SrBe2Si2O7 (Pmn21); r2SCAN with spin–orbit coupling; valence spin splitting 0.00 meV; conduction spin splitting 0.00 meV
hexagonal RbNbTe2 (P-6m2); DFT-r2SCAN; band gap's slope at 300 K (by thermal expansion) -0.02 meV/K; band gap's zero point shift (by thermal expansion) -4 meV; band gap's shift at 300 K (by thermal expansion) -7 meV
FeCo3 (P2/m); DFT-r2SCAN; states at the Fermi level 0.75 per eV per atom
tetragonal TiNiFe2Ir2Al2 (P-4m2); WC (remark: not the ground state); formation energy -0.5 eV per atom
Sc3Mg2Hf2 (Cmmm); DFT-r2SCAN; plasma frequency 2.44 eV; rms Fermi velocity 2.90 ×10⁵ m/s; resistivity times mean free path 26.2 ×10⁻¹⁶ Ω m²; lowest plasma frequency 1.79 eV; highest plasma frequency 2.85 eV; resistivity times mean free path along best axis 22.6 ×10⁻¹⁶ Ω m²
hexagonal ZrPdGa (P6_3/mmc); DFT-r2SCAN; permittivity at 633 nm (ε1) 2.2; permittivity at 633 nm (ε2) 18
VWMo6 (P4/mmm); DFT-r2SCAN; electron phonon coupling lambda 0.31; three lowest branches share of lambda 12 %; superconducting temperature 0.00 K; superconducting temperature anisotropic 0.00 K; Sommerfeld coefficient with phonon enhancement 12 mJ/(K² mol of formula units); states of both spins at Fermi level 0.49 per eV per atom
rhombohedral Ag2GaAl4 (R-3m); DFT-r2SCAN; field gradient Vzz (Ag) -2.12 ×10²¹ V/m²; field gradient's asymmetry (Ag) 0.00; field gradient Vzz (Ga) -6.48 ×10²¹ V/m²; field gradient's asymmetry (Ga) 0.00; quadrupole coupling size (Ga) 26.8 MHz; highest NQR line (Ga) 13.4 MHz
triclinic Tl2SrFeBr6 (P-1); r2SCAN+U+rVV10; energy above hull 64 meV/atom; density 5.30 g/cm³; formation energy with spin-orbit coupling -1.276 eV/atom
tetragonal PbSnTe2 (P4/mmm), hole carriers; r2SCAN with spin–orbit coupling (remark: The undoped crystal's own electrons and holes change the coefficient by 10 μV/K or more up to 10¹⁹ per cm³ at 300 K, up to 10¹⁹ at 600 K and up to 10²⁰ at 900 K, and the second set's often at heavier doping and lower temperature too. Those values hang on the gap, and on giving electrons and holes the same relaxation time. r2SCAN usually makes a gap too narrow. HSE06 gives these bands a gap of 0.04 eV); Seebeck coefficient at 900 K (doping 1e+19 per cm³) 65 μV/K; Seebeck coefficient at 900 K (doping 1e+20 per cm³) 177 μV/K; Seebeck coefficient at 900 K (doping 1e+21 per cm³) 104 μV/K
cubic ordered Hf0.5Ti0.5Zn2 (F-43m); DFT-r2SCAN; log moment slope with log volume 0.33; hydrostatic bulk modulus 120 GPa
rhombohedral Ba8Sr6Ir (R-3); DFT-r2SCAN; shear modulus 5.7 GPa; Young's modulus 14.4 GPa; Poisson ratio 0.27; density 3.40 g/cm³; hydrostatic bulk modulus 10.5 GPa; universal anisotropy index 3.7
rhombohedral GaGeSb (R-3m); r2SCAN+rVV10; formation energy 0.0 eV per atom
hexagonal RbPbBi (P6_3mc), +3% biaxial strain in the (11-20) plane; N12; volume 45 Å³ per atom
tetragonal CaZr2Rh3 (P4/mmm); DFT-r2SCAN; interband ε2 (3 eV) 12; interband ε2 (5 eV) 13
hexagonal LiLa3SiS7 (P6_3); r2SCAN shifted to the HSE06 gap; refractive index at 589 nm (across c) 2.60; refractive index at 589 nm (along c) 2.59